Simulation summary

formula, space group, functional, result
indium aluminum gallium nitride (In3AlGa2N6), P31m, GFN1-xTB (tight binding), cell volume 179.1 Å³; number of formula units Z 1
KNO2, Imm2, r2SCAN, cell volume 147.4 Å³; number of atoms in the cell 8; volume per atom 18.43 Å³